Crystal & Symmetry & Functional & Remark & Result \\
\hline
tetragonal Mg₂ZnBeTe₄ & I4̄ & r2SCAN+rVV10 & - & cell volume 464.5 Å³; number of atoms in the cell 16; volume per atom 29.03 Å³ \\
Na2YRhO4 & P2/m & DFT (r2SCAN) & - & unit cell volume 96.32 Å³; number of atoms in the cell 8; volume per atom 12.04 Å³ \\
Al2BSb3 & P3m1 & BLYP & - & unit cell volume (Z = 1) 169.3 Å³ \\
orthorhombic Ti₃Mn₃IrRh₂Sn₃ & Imm2 & HISS+SOC & - & conventional cell volume (24 atoms) 349.5 Å³ \\
rhombohedral Al₃CrO₆ & R3 & DFT (r2SCAN) & - & unit-cell volume (hexagonal axes, 30 atoms) 264.3 Å³ \\
tetragonal Zn₃Se₂ & P4mm & DFT-PBE & doubtful: it relaxed to a cell whose proportions differ from the given one's by over 8% & unit cell volume 160.8 Å³; number of atoms in the cell 5; volume per atom 32.17 Å³ \\
monoclinic Cu₂CdSiSe₂Te₂ & C2 & DFT-PBEsol & - & unit cell volume (16 atoms) 392.0 Å³ \\
tetragonal Ta₈Hg & I4/mmm & optPBE-vdW & - & unit-cell volume 335.3 Å³; number of atoms in the cell 18 \\
monoclinic Mg₂GeSiN₄ & Pc & DFT (LDA) & - & conventional cell volume 175.4 Å³; number of formula units Z 2; volume per atom 10.96 Å³ \\
rhombohedral Ru₂Rh₂Co₃ & R3m & DFT-PBEsol & - & cell volume V (hexagonal axes) 260.0 Å³; number of atoms in the cell 21 \\
cubic Hf₂MoPd & Fm3̄m & DFT (r2SCAN) & - & volume of the conventional unit cell 285.5 Å³; number of formula units Z 4; volume per atom 17.84 Å³ \\
rhombohedral ordered Mg₀.₈Zn₀.₂O & R3̄m & DFT (r2SCAN) & - & unit cell volume (hexagonal axes) 281.4 Å³; number of atoms in the cell 30 \\
SnGeO4 & I-4 & hybrid DFT (HSE06) & - & unit cell volume (12 atoms) 235.1 Å³ \\
cubic Nb & Im3̄m & DFT-PBEsol & - & conventional cell volume 34.81 Å³; number of atoms in the cell 2 \\
orthorhombic LiMnP & Fddd & r2SCAN+rVV10 & - & unit-cell volume 764.6 Å³; number of atoms in the cell 48; volume per atom 15.93 Å³ \\
MgSn5 & Cmmm & DFT-PBEsol & - & unit cell volume (12 atoms) 305.7 Å³ \\
BaPSe3 & P21/c & PET-OMat-S (machine-learned potential) & - & cell volume 607.8 Å³; number of atoms in the cell 20; volume per atom 30.39 Å³ \\
hexagonal Mg₂Zn₂RuMo₅N₁₀ & P6₃/mmc & DFT (r2SCAN) & - & unit-cell volume 390.0 Å³; number of atoms in the cell 40 \\
cubic LuIn₃ & Pm3̄m & CHGNet 0.3.0 (machine-learned potential) & - & cell volume V 97.88 Å³; number of formula units Z 1; volume per atom 24.47 Å³ \\
orthorhombic P & Cmce & r2SCAN+D3(BJ) & - & unit-cell volume 155.1 Å³; number of atoms in the cell 8 \\
monoclinic ordered Ba₁.₅Ca₀.₅AuO₂Cl & Pm & DFT-PBEsol & - & conventional cell volume (12 atoms) 281.1 Å³ \\
beta-Ge3N4 & P63/m & hybrid DFT (HSE06) & - & volume of the conventional unit cell (14 atoms) 171.9 Å³ \\
trigonal HfMoS₃Te & P3m1 & rVV10 & - & unit cell volume 135.9 Å³; number of atoms in the cell 6 \\
orthorhombic BaAg₂SnO₄ & I222 & hybrid DFT (HSE06) & - & volume of the unit cell 268.6 Å³; number of formula units Z 2 \\